First-principles data

Formula  Symmetry  Case  Theory  Remark  Result  experiment
La₂SrBa₃Te₆  C2/m  -  r2SCAN+rVV10  -  states at the Fermi level 0.40 per eV per atom  -
Y₂La₃Si₂O₁₂  C2/m  -  HSE06  -  density of states within about 0.4 eV of the Fermi level 0.316 states/eV per atom  -
CuLa₆Sb₂  P-62m  -  r2SCAN+rVV10  -  electrons per atom (filled shells, La 5d) 2.3; band centre from the Fermi level (filled shells, La 5d) -1.53 eV; electrons per atom (filled shells, La 4f) 0.1; band centre from the Fermi level (filled shells, La 4f) -1.25 eV; electrons per atom (filled shells, Cu 3d) 9.6; band centre from the Fermi level (filled shells, Cu 3d) -3.22 eV  -
CuY₃GeSe₇  P6₃  Mg_Cu  r2SCAN with HSE06 band edges  -  transition level above valence band (+1/0) 2.04 eV; transition level below conduction band (+1/0) 0.02 eV  -
NiLaO₃  Pnma  -  r2SCAN+U  -  magnetisation 0.20 T; spin polarisation at Fermi level 100 %  -
BaSbO₄B  Pnma  Si_B  r2SCAN with HSE06 band edges  -  zero phonon line (hole capture at charge 0) 2.66 eV; relaxation energy (hole capture at charge 0) 1.73 eV; mean phonon energy (hole capture at charge 0) 37 meV; classical barrier to nonradiative capture (hole capture at charge 0) 0.12 eV; emission peak if radiative (hole capture at charge 0) 0.92 eV; emission width at 300 K (hole capture at charge 0) 0.76 eV  -
PtPd₉Hf₂  P4/mmm  -  r2SCAN  -  unscreened plasma energy of free electrons 3.56 eV; least unscreened plasma energy over polarisations 2.15 eV; lowest plasmon 9.27 eV; sunlight absorbed by an opaque piece 42 %; daylight through a 10 nm film 15 %; width of hyperbolic range 0.00 eV  -
La₅C₂I₉  P-1  -  r2SCAN+rVV10  -  hole mass (at 8° from c) 1.6 m_e; hole mass (at 3° from b) 5.5 m_e  -
Zn₂FeZr₃  P4/mmm  -  r2SCAN  -  electrons per atom (filled shells, Zr 4d) 3.4; band centre from the Fermi level (filled shells, Zr 4d) -1.86 eV; electrons per atom (filled shells, Fe 3d) 6.9; band centre from the Fermi level (filled shells, Fe 3d) -1.78 eV; electrons per atom (filled shells, Zn 3d) 9.9; band centre from the Fermi level (filled shells, Zn 3d) -7.25 eV  -
Sc4BiS2  Cmcm  -  r2SCAN  -  width of the hyperbolic range of photon energy 0.00 eV; chroma C* 11; lightness L* 71; redness a* 3; yellowness b* 11; least plasma energy over polarisations 1.76 eV  -
NZP-type CaZr₄P₆O₂₄  -  -  r2SCAN  -  lattice thermal conductivity in its best direction at 300 K by the Boltzmann equation in r2SCAN 1.40 W/(m K)  -
Tl₂BaSe₂O₆  R-3m  -  r2SCAN+rVV10  -  energy of formation -1.36 eV per atom  -
Pt₂YB  P6₂22  platinum vacancy hopping, path: the easiest  r2SCAN on a learned potential's paths  -  migration barrier 1.79 eV  -
Fe3Rh12Ga  P4/mmm  -  r2SCAN  -  net moment 0.24 μB per atom  -
ZrGaRbBr₆  P-31c  -  r2SCAN+rVV10  -  mean Bader basin volume (Rb) 29.3 Å³; mean Bader basin volume (Ga) 23.1 Å³; mean Bader basin volume (Zr) 12.8 Å³; mean Bader basin volume (Br) 41.8 Å³  -
La₈Sb₅Se  I-4  -  r2SCAN+rVV10  -  shear modulus 29.4 GPa; Young's modulus 75.8 GPa; Poisson ratio 0.29; density 6.79 g/cm³; hydrostatic bulk modulus 60.0 GPa; universal anisotropy index 0.36  -
Gd2S3-type Sc₂O₃  Pnma  positive charge carriers (holes)  r2SCAN+SOC  -  highest power factor over relaxation time (300 K) 24 ×10¹⁰ W/(m K² s); highest power factor over relaxation time (600 K) 34 ×10¹⁰ W/(m K² s)  -
GaPO₄  Cc  -  r2SCAN  -  shear modulus 18.5 GPa; Young's modulus 48.1 GPa; Poisson ratio 0.30; density 3.41 g/cm³; hydrostatic bulk modulus 32.4 GPa; universal anisotropy index 8.3  GaPO4 (trigonal, P3121): density = 3.567 g/cm³
Zr4TaZn5  P4/mmm  -  r2SCAN  -  field gradient Vzz (Ta) -0.37 ×10²¹ V/m²; field gradient's asymmetry (Ta) 0.00; quadrupole coupling size (Ta) 28.3 MHz; highest NQR line (Ta) 6.06 MHz  -
Ni₉O₁₀  P-1  -  r2SCAN+U  -  density 6.39 g/cm³; energy above competing phases 42 meV/atom  -
orthorhombic tridymite (SiO2)  C2221  -  HSE06+BSE  -  binding energy of the lowest direct exciton 1.364 eV; refractive index at 589 nm with excitons 1.540  SiO2 (amorphous): refractive index = 1.46 (infrared); SiO2 (α-quartz, P3121): exciton binding energy = 0.6 eV (single crystal, approximate, absorption edge minus first exciton peak)
AgNa₂RbF₈  P-1  -  r2SCAN  -  hole mass (at 2° from [110]) 42 m_e  -
MoSeS  P-3m1  Nb_Mo, in the growth limit that most favours this defect  r2SCAN+rVV10 with HSE06 band edges  further charges may be stable  formation energy with Fermi level in mid gap -0.24 eV  -
Mg2GaCr3S8  R-3m  at 600 K  r2SCAN  -  lattice thermal conductivity within one 100 nm grain (a) 3.2 W/(m K); lattice thermal conductivity within one 100 nm grain (b) 3.2 W/(m K); lattice thermal conductivity within one 100 nm grain (c) 3.0 W/(m K)  -
SnIr₂Ca₈  C2  -  r2SCAN  -  shear modulus 15.0 GPa; Young's modulus 38.9 GPa; Poisson ratio 0.29; density 3.95 g/cm³; hydrostatic bulk modulus 31.0 GPa; universal anisotropy index 1.1  -
Sr(Ru₀.₇₅Sb₀.₂₅)₂O₆  P-31m  randomly mixed alloy  r2SCAN  -  density 5.23 g/cm³  -
Sc₃.₈₇₅As₀.₁₂₅C₃  I-43d  randomly mixed alloy  HSE06  -  theoretical band gap with spin-orbit coupling 1.10 eV  -
ULi₂Br₆  C2/m  -  HSE06  -  sizes of the largest moments within atomic spheres (U) 1.93 μB  -
Cr₅BaS₈  C2/m  -  r2SCAN  -  net moment 0.00 μB per atom  -
InSe(0001) [P6₃/mmc]/tetragonal CdGeAs₂(110) interface  -  -  r2SCAN+rVV10  -  work of separation 0.213 J/m²; shortest distance across 3.42 Å; interface dipole -0.0102 eV  -
GaP  -  nearest-neighbor Zn_Ga–Zn_Ga pair  HSE06  -  transition level above valence band (0/-1) 0.10 eV; transition level below conduction band (0/-1) 2.14 eV; transition level above valence band (-1/-2) 0.38 eV; transition level below conduction band (-1/-2) 1.86 eV  -
Bi₂Ge₃Te₆  R3m  -  r2SCAN  -  width of the hyperbolic range of photon energy 0.00 eV; chroma C* 4; lightness L* 88; redness a* -1; yellowness b* -3; share of sunlight that a flat surface absorbs 32 %  -